compound & space group & theory & enthalpy of formation [eV per atom] \\
\hline
GeInNaSe$_4$ & P2$_1$/c & r2SCAN+rVV10 & -0.67 \\
CMoNTi & P$\bar{3}$m1 & DFT (PBEsol) & -0.62 \\
CaCrO$_7$P$_2$ & P$\bar{1}$ & r2SCAN+U & -2.72 \\
GaRh$_2$Si & P4/mmm & DFT (r2SCAN) & -0.70 \\